Calculations on a chlorine dopant on an oxygen site in orthorhombic ScVO4 in Cmcm (Wyckoff position 8f (0, 0.24, 0.04)) with r2SCAN with HSE06 band edges (remark: further charges may be stable) yield a zero phonon line (hole capture at charge 0) of 3.27 eV, a relaxation energy (hole capture at charge 0) of 1.07 eV, a mean phonon energy (hole capture at charge 0) of 77 meV, a lower bound on the Huang Rhys factor (hole capture at charge 0) of 14.0, a classical barrier to nonradiative capture (hole capture at charge 0) of 1.12 eV and an emission peak if radiative (hole capture at charge 0) of 2.19 eV.

Calculations on a lanthanum vacancy in monoclinic LaBiO4 in C2/c with r2SCAN with HSE06 band edges (remark: further charges may be stable) yield a zero phonon line (electron capture at charge +2) of 1.27 eV and a relaxation energy (electron capture at charge +2) of 0.98 eV.